Task: estimate the r2SCANh result for SrNb2O4 [Pbcm, no. 57].
Answer: computed least direct gap 2.19 eV, computed band gap with spin-orbit coupling 1.86 eV, density 6.02 g/cm³ and energy above competing phases -34 meV/atom